Calculated properties

Na4BaAs2 in R-3m, rhombohedral / r2SCAN+rVV10 / calculated Kane energy parameter of the lowest vertical band-to-band transition: 7.61 eV / calculated absorption onset offset E_onset − Eg: 0.06 eV
Rb2NiBr6 in I4/mmm, tetragonal / r2SCAN+rVV10 / calculated Kane energy parameter of the lowest vertical band-to-band transition: 3.09 eV / calculated absorption onset offset E_onset − Eg: 0.12 eV
Ba3MoO6 in Fm-3m, cubic, gap: HSE06, wavelength: 589, thickness: 500 / r²SCAN / calculated Kane energy parameter of the lowest vertical band-to-band transition: 0.00 eV
Hg3Ta2O2F8 in P1 / r2SCAN+rVV10 / calculated Kane energy parameter of the lowest vertical band-to-band transition: 3.92 eV
NaSiC2 in P-3m1, trigonal, gap: HSE06, wavelength: 589, thickness: 500 / r²SCAN / calculated Kane energy parameter of the lowest vertical band-to-band transition: 5.58 eV
LiMgN in R-3m, rhombohedral / r2SCAN+rVV10 / calculated Kane energy parameter of the lowest vertical band-to-band transition: 1.70 eV
BaNb6O16 in Amm2 / r²SCAN / calculated Kane energy parameter of the lowest vertical band-to-band transition: 0.01 eV
beta-K2Te2 / r2SCAN+rVV10 / calculated Kane energy parameter of the lowest vertical band-to-band transition: 0.89 eV
NaHg2InO4 in C2/m, monoclinic, gap: HSE06, wavelength: 589, thickness: 500 / r²SCAN / calculated Kane energy parameter of the lowest vertical band-to-band transition: 0.00 eV
K2P3 in Fmmm, orthorhombic / r2SCAN+rVV10 / calculated Kane energy parameter of the lowest vertical band-to-band transition: 0.02 eV / calculated absorption onset offset E_onset − Eg: 0.41 eV
NaAgTa2O6 in R3, rhombohedral, gap: HSE06, wavelength: 1310, thickness: 500 / r²SCAN / calculated Kane energy parameter of the lowest vertical band-to-band transition: 0.17 eV
Sr2BN2Cl in Pnma, orthorhombic, gap: G0W0, wavelength: 589, thickness: 500 / r2SCAN+rVV10 / calculated Kane energy parameter of the lowest vertical band-to-band transition: 0.00 eV
Ba2IrNbO6 in Fm-3m, cubic, gap: HSE06, wavelength: 589, thickness: 500 / r2SCAN+rVV10 / calculated Kane energy parameter of the lowest vertical band-to-band transition: 0.00 eV
WSb2O6 in Fmm2, gap: HSE06, wavelength: 589, thickness: 500 / r2SCAN+D4 / calculated Kane energy parameter of the lowest vertical band-to-band transition: 0.03 eV
CaCdPI in P6_3mc, hexagonal, gap: HSE06, wavelength: 589, thickness: 500 / r²SCAN / calculated Kane energy parameter of the lowest vertical band-to-band transition: 5.87 eV
CaIn2P2 in P6_3/mmc, hexagonal / r²SCAN / calculated Kane energy parameter of the lowest vertical band-to-band transition: 3.65 eV
KCuZrS3 in Cmcm, orthorhombic / r²SCAN / calculated Kane energy parameter of the lowest vertical band-to-band transition: 0.14 eV
1T-ZrSe2 in P-3m1, trigonal / r²SCAN / calculated Kane energy parameter of the lowest vertical band-to-band transition: 2.69 eV / calculated absorption onset offset E_onset − Eg: 0.67 eV
TiSnO4 in P2/c, monoclinic, gap: HSE06, wavelength: 589, thickness: 500 / r²SCAN / calculated Kane energy parameter of the lowest vertical band-to-band transition: 0.02 eV
KCuHfS3 in Cmcm, orthorhombic, gap: HSE06, wavelength: 589, thickness: 500 / r²SCAN / calculated Kane energy parameter of the lowest vertical band-to-band transition: 0.13 eV
MgV4O5 in I4/mmm, gap: HSE06, wavelength: 589, thickness: 500 / r²SCAN / calculated Kane energy parameter of the lowest vertical band-to-band transition: 0.00 eV
Na4HgP2 in R-3m / r2SCAN+rVV10 / calculated Kane energy parameter of the lowest vertical band-to-band transition: 0.00 eV / calculated absorption onset offset E_onset − Eg: 0.60 eV
K3Ag3N2 in R-3m, rhombohedral / r²SCAN / calculated Kane energy parameter of the lowest vertical band-to-band transition: 1.71 eV
K2LiInP2 in Ibam / r2SCAN+rVV10 / calculated Kane energy parameter of the lowest vertical band-to-band transition: 2.18 eV / calculated absorption onset offset E_onset − Eg: 0.18 eV
AgNbMoO6 in P2_1, monoclinic, gap: G0W0, wavelength: 589, thickness: 500 / r²SCAN / calculated Kane energy parameter of the lowest vertical band-to-band transition: 0.11 eV
Pb2O3 in R-3, rhombohedral / r²SCAN / calculated Kane energy parameter of the lowest vertical band-to-band transition: 1.42 eV / calculated absorption onset offset E_onset − Eg: 0.36 eV
MgS2O7 in P2_1, monoclinic, gap: G0W0, wavelength: 589, thickness: 500 / r²SCAN / calculated Kane energy parameter of the lowest vertical band-to-band transition: 0.00 eV
K2HgSnTe4 in I-42m / r2SCAN+rVV10 / calculated Kane energy parameter of the lowest vertical band-to-band transition: 0.66 eV
Ca3BiSb in R-3, rhombohedral / r²SCAN / calculated Kane energy parameter of the lowest vertical band-to-band transition: 2.99 eV / calculated absorption onset offset E_onset − Eg: 0.12 eV
orthorhombic SnSe in Pnma, orthorhombic / r²SCAN / calculated Kane energy parameter of the lowest vertical band-to-band transition: 2.99 eV
MgIn2SnP4 in Pmn2_1, orthorhombic / r2SCAN+rVV10 / calculated Kane energy parameter of the lowest vertical band-to-band transition: 3.63 eV / calculated absorption onset offset E_onset − Eg: 0.11 eV
ordered Ba0.5Sr0.5S in R-3m, rhombohedral, gap: HSE06, wavelength: 589, thickness: 500 / r²SCAN / calculated Kane energy parameter of the lowest vertical band-to-band transition: 1.45 eV